r2SCAN, quasi-harmonic to first order gives magnesium titanium nickel germanide (Mg$_{3}$TiNi$_{8}$Ge$_{4}$) [Pm$\bar{3}$m] a mean linear thermal expansion at 300 K by r2SCAN of 18.3 10⁻⁶/K, a mean Grüneisen parameter at 300 K by r2SCAN of 2.52 and a thermal pressure coefficient at 300 K by r2SCAN of 7.85 MPa/K.